First-principles data

Formula & Space group & System & Theory & Result \\
\hline
gamma′-GaSe & R-3m, #166 & - & r²SCAN+SOC & intrinsic Seebeck coefficient at 900 K -226 μV K⁻¹ \\
Ti2SiMoC4 & P3m1, #156 & Ga dopant on a Si site (Ga(Si)) (site 1 of 2), 1 out of 6 & HSE & substitutional energy 0.6 eV \\